Simulation summary

Task: estimate the r²SCAN result for trigonal LiRu7Rh4 (space group #156) (spin-orbit: if heavy).
Answer: phonon-limited resistivity at 300 K along the best direction in r2SCAN, with any correction for spin-orbit coupling 9.29 μΩ cm, ratio of the highest to the lowest resistivity by direction in r2SCAN, with any correction for spin-orbit coupling 8.88, phonon-limited resistivity at 77 K by Ziman's formula in r2SCAN, with any correction for spin-orbit coupling 1.55 μΩ cm, rise of the phonon-limited resistivity with temperature at 300 K in r2SCAN, with any correction for spin-orbit coupling 0.377 % per K, Drude lifetime of the electrons at 300 K in r2SCAN, with any correction for spin-orbit coupling 9.0 fs and plasma energy in r2SCAN, with any correction for spin-orbit coupling 6.41 eV